1. Cu2HfSe3 (Cc, monoclinic): DFT-r2SCAN volume of the conventional unit cell (Z = 4) 549.6 Å³, volume per atom 22.90 Å³